First-principles data

1. Ga<sub>2</sub>PSb (P1): HSE06 calculated maximum gap around the Fermi energy 0.829 eV, calculated E<sub>LUMO</sub> − E<sub>HOMO</sub> 0.829 eV
2. Au<sub>2</sub>Ga (P2<sub>1</sub>/m): r²SCAN Fermi-level density of states 0.31 per eV per atom
3. Ti<sub>2</sub>CuAl (P4/mmm): HSE06 softest optical mode frequency at q = 0 (negative if unstable) 135.1 cm^-1
4. SrMnPF (P4/nmm): r²SCAN avg. spin mag. moment per Mn (own + induced) 4.35 μ_B
5. MgIn2VF6 (Fm-3m): r²SCAN+U Curie point 1.3 K, molecular-field ordering temperature 1.7 K, T<sub>CW</sub> 1.7 K, magnon band width 0.39 meV, spin wave stiffness D 1.6 meV Å², exchange stiffness coefficient 0.01 pJ/m
6. Zr<sub>3</sub>Ir<sub>2</sub>PdAl<sub>3</sub> (P-62m): r²SCAN compression modulus 166 GPa
7. BaVO<sub>3</sub> (Pm-3m): PBEsol+DMFT at 600 K, paramagnetic DMFT quasiparticle mass enhancement m*/m<sub>b</sub> 1.70, linear specific-heat coefficient γ (DMFT, per f.u.) 8.8 mJ/(mol K²), maximum DMFT instantaneous local moment √⟨m_z²⟩ 1.60 μ_B, largest long-lived local moment of the paramagnet along a single axis from dynamical mean-field theory 0.45 μ_B, DMFT band gap in the paramagnetic phase 0.0 eV
8. LaCr<sub>3</sub>Ti<sub>4</sub>O<sub>12</sub> (Im-3): r²SCAN+U average Bader volume of La 16.0 Å3, average Bader volume of Cr 10.6 Å3, average Bader volume of Ti 7.0 Å3, average Bader volume of O 11.6 Å3
9. ZnGaAsS (R3m), S vacancy: DD-RSH-CAM (remark: further charges may be stable) (2+/0) charge transition level above the VBM 0.58 eV, (2+/0) charge transition level below the CBM 1.61 eV, (0/2−) charge transition level above the VBM 1.85 eV, (0/2−) charge transition level below the CBM 0.35 eV
10. CaSnF6 (R-3): r²SCAN average electron effective mass 0.76 mₑ
11. TiAg<sub>4</sub> (I4/m), (100) surface plane, 9.6 Å slab: HSEsol (remark: doubtful: it includes the strain energy of another functional's geometry) surface energy 1.79 J/m^2
12. VZr<sub>3</sub>S<sub>7</sub>Se (P3m1): PBEsol+DMFT largest persistent d-electron local moment in the paramagnet 1.153 μ_B, highest instantaneous on-site magnetic moment of the d electrons 1.978 μ_B, ratio of the quasiparticle effective mass to the band mass 2.083
13. TaW<sub>4</sub>Mo<sub>5</sub> (P4/mmm): EAM (force field) atomic volume 16.0 Å³/atom
14. Y<sub>8</sub>Sn<sub>5</sub>Sb (I-4): r²SCAN resistivity–mean free path product along the worst axis 52.0 ×10⁻¹⁶ Ω m², current spin polarization 80 %
15. NaTl<sub>6</sub>In<sub>7</sub>S<sub>14</sub> (R-3): r²SCAN compression modulus 54 GPa
16. K<sub>3</sub>TcO<sub>4</sub> (Pmn2<sub>1</sub>): r²SCAN mean Bader charge on potassium atoms 0.85 e, mean Bader charge on technetium atoms 1.95 e, mean Bader charge on oxygen atoms -1.12 e
17. CaB5O8(OH)·H2O (P21/c), Si on B's site, site 4e at 0.32 0.05 0.65: HSE06 (+/−) charge transition level above the VBM 4.77 eV, (+/−) charge transition level below the CBM 2.55 eV
18. InAlAs<sub>2</sub> (R3m), Al self-interstitial: r²SCAN+rVV10 with HSE06 band edges (remark: further charges may be stable) emission FWHM at 300 K for hole capture in charge state +2 0.22 eV
19. Ti<sub>4</sub>Mn<sub>4</sub>N (R-3m), double counting: fixed, bands: r2scan, kelvin: 600: r²SCAN+DMFT at 600 K with a fixed double counting magnetic-ion share of the DMFT DOS at the gap edge where that share is smaller (0 if gapless or if a wide band sets the gap) 0.00 %
20. MgBeSn2As4 (I-4): r²SCAN hole eff. mass (directional harmonic avg.) 0.177 mₑ, isotropic shear modulus μ (Hill approximation) 33.40 GPa, E<sub>Hill</sub> 84.64 GPa, second-order elastic constant C<sub>11</sub> 87.86 GPa, second-order elastic constant C<sub>12</sub> 46.04 GPa
21. Ca<sub>5</sub>Te<sub>4</sub>Se (Immm): r²SCAN+rVV10 G 28.9 GPa, Young's modulus (Y) 70.9 GPa, Poisson's ratio 0.23, density 4.27 g/cm3, modulus of hydrostatic compression 43.4 GPa, universal anisotropy index A^U 0.52
22. HfTi<sub>3</sub>Rh<sub>6</sub> (P2<sub>1</sub>/m): r²SCAN Fermi-level density of states 0.56 per eV per atom
23. Cs<sub>4</sub>Tl<sub>4</sub>Te<sub>4</sub>SeS (P-1), -1.5% equibiaxial strain in (001): GGA-PBEsol calculated E<sub>g</sub> 0.00 eV
24. KCoNpS3 (P21/m): r²SCAN magnitude of the Co quadrupole coupling constant 33.1 MHz, highest-frequency Co NQR line 7.06 MHz
25. Rb<sub>2</sub>SrCaAs<sub>2</sub> (P-4m2): r²SCAN+rVV10 calculated E<sub>g</sub> 1.55 eV
26. AgInSiTe<sub>4</sub> (I-4), temperature: 900, bands: hse06, carriers: electrons, doping: 19: strained cells' stresses (r²SCAN) longitudinal (P-wave) modulus fed into AMSET 52 GPa
27. Ni (111) deposited on BN (110) (zinc blende structure): r²SCAN+rVV10 interfacial distance 1.85 Å
28. magnesium fluoroborate (C2/m): r²SCAN+rVV10 phonon free energy at 50 K 85 meV atom⁻¹, phonon free energy at 100 K 83 meV atom⁻¹, phonon free energy at 200 K 73 meV atom⁻¹, phonon free energy at 298 K 57 meV atom⁻¹, phonon free energy at 600 K -27 meV atom⁻¹, phonon free energy at 1000 K -189 meV atom⁻¹
29. orthorhombic SrSn (010) grown on cubic GaSb (111)A: r²SCAN+rVV10 (remark: this method failed a lab check: work of separation) work of interfacial separation 0.93 J/m^2
30. NdBi<sub>2</sub>O<sub>4</sub>Br (P4/mmm): r²SCAN static dielectric constant κ 28.8
31. CaAlNbO5 (C2/c): r²SCAN shifted to the HSE06 gap refractive index n (λ → ∞) 1.95, optical permittivity ε<sub>opt</sub> 3.80, refractive index at 589 nm 1.99, long-wavelength birefringence 0.037, Δn at 589 nm 0.049, Abbe number 29
32. Ru<sub>2</sub>Ge (P6<sub>3</sub>/mmc): PET-OMat-S (machine-learned potential) softest optical mode frequency at q = 0 (negative if unstable) -104.8 cm^-1